Calculated properties

formula & space group & theory & average Bader volume of Sc [Å3] & average Bader volume of Zr [Å3] & average Bader volume of P [Å3] \\
\hline
ScZr$_2$P & Cmcm & r2SCAN & 13.3 & 22.0 & 23.6 \\